## Np3P4 (No. 220)
r2SCAN results
Np 6d orbital occupancy per atom: 2.6
Np 5f orbital occupancy per atom: 4.0
normalized first moment of the occupied Np 5f projected density of states about the VBM: -0.99 eV
P 3p orbital occupancy per atom: 3.4
normalized first moment of the occupied P 3p projected density of states about the VBM: -2.35 eV

## Pt3Ga (No. 127)
r2SCAN results
Pt 5d orbital occupancy per atom: 8.9
platinum 5d band centre (filled states only, Fermi level at zero): -3.40 eV
Ga 4s orbital occupancy per atom: 1.2
gallium 4s band centre (filled states only, Fermi level at zero): -7.20 eV
Ga 4p orbital occupancy per atom: 2.1
gallium 4p band centre (filled states only, Fermi level at zero): -4.91 eV

## Ce3Ni2Si8 (No. 65)
r2SCAN results
Si 3p orbital occupancy per atom: 2.7
silicon 3p band centre (filled states only, Fermi level at zero): -4.12 eV

## SrCa2Ti2O7 (No. 139)
r2SCAN results
Ti 3d orbital occupancy per atom: 2.0
normalized first moment of the occupied Ti 3d projected density of states about the VBM: -3.41 eV
O 2p orbital occupancy per atom: 5.1
normalized first moment of the occupied O 2p projected density of states about the VBM: -2.21 eV

## Na2Ru(NO)(NO2)4(OH)·2H2O (No. 12)
r2SCAN results
O 2p orbital occupancy per atom: 4.5
normalized first moment of the occupied O 2p projected density of states about the VBM: -3.72 eV

## Y5PtGa2 (No. 140)
r2SCAN results
Ga 4p orbital occupancy per atom: 2.5
gallium 4p band centre (filled states only, Fermi level at zero): -1.70 eV

## NbFeRh6 (No. 123)
r2SCAN results
Nb 4d orbital occupancy per atom: 4.0
niobium 4d band centre (filled states only, Fermi level at zero): -3.19 eV
Fe 3d orbital occupancy per atom: 6.4
iron 3d band centre (filled states only, Fermi level at zero): -3.73 eV
Rh 4d orbital occupancy per atom: 8.2
rhodium 4d band centre (filled states only, Fermi level at zero): -2.89 eV

## ZrRuRhGa (F-43m)
r2SCAN results
Zr 4d orbital occupancy per atom: 2.9
zirconium 4d band centre (filled states only, Fermi level at zero): -3.30 eV
Ru 4d orbital occupancy per atom: 7.5
ruthenium 4d band centre (filled states only, Fermi level at zero): -2.51 eV
Rh 4d orbital occupancy per atom: 8.3
rhodium 4d band centre (filled states only, Fermi level at zero): -3.32 eV

## La2In3Al2 (C2/m)
r2SCAN results
In 5p orbital occupancy per atom: 2.0
indium 5p band centre (filled states only, Fermi level at zero): -2.72 eV
Al 3p orbital occupancy per atom: 2.0
aluminum 3p band centre (filled states only, Fermi level at zero): -2.56 eV

## BaPdPt2 (No. 166)
r2SCAN results
Ba 5p orbital occupancy per atom: 6.0
barium 5p band centre (filled states only, Fermi level at zero): -13.08 eV
Pd 4d orbital occupancy per atom: 9.4
palladium 4d band centre (filled states only, Fermi level at zero): -2.49 eV
Pt 5d orbital occupancy per atom: 9.1
platinum 5d band centre (filled states only, Fermi level at zero): -2.84 eV

## Y5Al2Se2 (Cmce)
r2SCAN results
Y 4d orbital occupancy per atom: 2.1
yttrium 4d band centre (filled states only, Fermi level at zero): -2.12 eV
Al 3p orbital occupancy per atom: 2.5
aluminum 3p band centre (filled states only, Fermi level at zero): -1.72 eV
Se 4p orbital occupancy per atom: 4.6
selenium 4p band centre (filled states only, Fermi level at zero): -4.69 eV

## Zr3Pt3Zn2Al (No. 38)
r2SCAN results
Al 3p orbital occupancy per atom: 2.4
aluminum 3p band centre (filled states only, Fermi level at zero): -3.35 eV

## MgMn4Pd5 (No. 47)
r2SCAN results
Mn 3d orbital occupancy per atom: 5.4
manganese 3d band centre (filled states only, Fermi level at zero): -3.74 eV
Pd 4d orbital occupancy per atom: 9.5
palladium 4d band centre (filled states only, Fermi level at zero): -3.63 eV

## Ag2Au4Ga3 (No. 64)
r2SCAN results
Ag 4d orbital occupancy per atom: 9.9
silver 4d band centre (filled states only, Fermi level at zero): -4.49 eV
Au 5d orbital occupancy per atom: 9.6
gold 5d band centre (filled states only, Fermi level at zero): -5.14 eV
Ga 4s orbital occupancy per atom: 1.3
gallium 4s band centre (filled states only, Fermi level at zero): -6.71 eV

## Zr5Si2Te (No. 140)
r2SCAN results
Zr 4d orbital occupancy per atom: 3.2
zirconium 4d band centre (filled states only, Fermi level at zero): -1.68 eV
Si 3p orbital occupancy per atom: 2.9
silicon 3p band centre (filled states only, Fermi level at zero): -2.90 eV
Te 5s orbital occupancy per atom: 1.6
tellurium 5s band centre (filled states only, Fermi level at zero): -12.90 eV

## C22H28MgN2O10 (P-1)
r2SCAN+rVV10 results
N 2p orbital occupancy per atom: 3.6
normalized first moment of the occupied N 2p projected density of states about the VBM: -3.83 eV
H 1s orbital occupancy per atom: 0.6
normalized first moment of the occupied H 1s projected density of states about the VBM: -5.87 eV
C 2p orbital occupancy per atom: 2.7
normalized first moment of the occupied C 2p projected density of states about the VBM: -4.68 eV